First-principles data

- MnNi2Cu (I-4m2): r2SCAN meta-GGA energy above the convex hull 77 meV per atom, cohesive energy E<sub>c</sub> 4.21 eV per atom, electronic density of states at the Fermi level N(E<sub>F</sub>) 0.83 per eV per atom, band value of the electronic specific heat coefficient 7.84 mJ/(mol K²), density 8.57 g/cm^3
- CrRu<sub>3</sub>Ga<sub>2</sub> (P4/mmm): r2SCAN meta-GGA energy above the convex hull 24 meV per atom, cohesive energy E<sub>c</sub> 4.91 eV per atom, electronic density of states at the Fermi level N(E<sub>F</sub>) 0.60 per eV per atom, band value of the electronic specific heat coefficient 8.52 mJ/(mol K²), density 10.27 g/cm^3
- CoPtCu (Pmmn): r2SCAN meta-GGA energy above the convex hull 61 meV per atom, cohesive energy E<sub>c</sub> 4.85 eV per atom, electronic density of states at the Fermi level N(E<sub>F</sub>) 0.63 per eV per atom, band value of the electronic specific heat coefficient 4.47 mJ/(mol K²), density 13.79 g/cm^3, formation enthalpy with spin-orbit coupling -0.079 eV per atom
- SrCu3Si (P4/nmm): r2SCAN meta-GGA energy above the convex hull 57 meV per atom, cohesive energy E<sub>c</sub> 3.83 eV per atom, electronic density of states at the Fermi level N(E<sub>F</sub>) 0.49 per eV per atom, band value of the electronic specific heat coefficient 5.80 mJ/(mol K²), density 5.81 g/cm^3
- Sc<sub>3</sub>Pd<sub>4</sub>Si<sub>4</sub> (Immm): r2SCAN meta-GGA energy above the convex hull 6 meV per atom, cohesive energy E<sub>c</sub> 5.24 eV per atom, electronic density of states at the Fermi level N(E<sub>F</sub>) 0.49 per eV per atom, band value of the electronic specific heat coefficient 12.8 mJ/(mol K²), density 6.28 g/cm^3
- Ta<sub>3</sub>Nb<sub>2</sub>W<sub>3</sub> (Immm): r2SCAN meta-GGA energy above the convex hull 40 meV per atom, cohesive energy E<sub>c</sub> 7.62 eV per atom, electronic density of states at the Fermi level N(E<sub>F</sub>) 0.85 per eV per atom, band value of the electronic specific heat coefficient 16.08 mJ/(mol K²), density 15.56 g/cm^3, formation enthalpy with spin-orbit coupling -0.034 eV per atom
- BiHgN (P-1): r²SCAN+rVV10 energy above the convex hull 128 meV per atom, cohesive energy E<sub>c</sub> 2.58 eV per atom, electronic density of states at the Fermi level N(E<sub>F</sub>) 0.17 per eV per atom, band value of the electronic specific heat coefficient 1.23 mJ/(mol K²), density 7.79 g/cm^3, formation enthalpy with spin-orbit coupling 0.120 eV per atom
- CaZn<sub>4</sub>Si<sub>3</sub> (P4/mmm): r2SCAN meta-GGA energy above the convex hull 71 meV per atom, cohesive energy E<sub>c</sub> 2.92 eV per atom, electronic density of states at the Fermi level N(E<sub>F</sub>) 0.16 per eV per atom, band value of the electronic specific heat coefficient 3.12 mJ/(mol K²), density 4.60 g/cm^3
- CeEuNi<sub>2</sub>Sn<sub>4</sub> (Amm2): r2SCAN meta-GGA energy above the convex hull 1 meV per atom, cohesive energy E<sub>c</sub> 4.16 eV per atom, electronic density of states at the Fermi level N(E<sub>F</sub>) 0.60 per eV per atom, band value of the electronic specific heat coefficient 11.28 mJ/(mol K²), density 7.90 g/cm^3, formation enthalpy with spin-orbit coupling -0.600 eV per atom
- Au<sub>3</sub>GeSb (C2/m): r2SCAN meta-GGA energy above the convex hull 87 meV per atom, cohesive energy E<sub>c</sub> 3.28 eV per atom, electronic density of states at the Fermi level N(E<sub>F</sub>) 0.30 per eV per atom, band value of the electronic specific heat coefficient 3.55 mJ/(mol K²), density 12.06 g/cm^3, formation enthalpy with spin-orbit coupling 0.058 eV per atom
- MnTeSe (P3m1): r²SCAN+rVV10 energy above the convex hull 78 meV per atom, cohesive energy E<sub>c</sub> 3.43 eV per atom, electronic density of states at the Fermi level N(E<sub>F</sub>) 0.36 per eV per atom, band value of the electronic specific heat coefficient 2.55 mJ/(mol K²), density 6.18 g/cm^3, formation enthalpy with spin-orbit coupling -0.545 eV per atom
- YHfCu2Sn2 (P-3m1): r2SCAN meta-GGA energy above the convex hull 5 meV per atom, cohesive energy E<sub>c</sub> 4.61 eV per atom, electronic density of states at the Fermi level N(E<sub>F</sub>) 0.32 per eV per atom, band value of the electronic specific heat coefficient 4.56 mJ/(mol K²), density 8.68 g/cm^3, formation enthalpy with spin-orbit coupling -0.481 eV per atom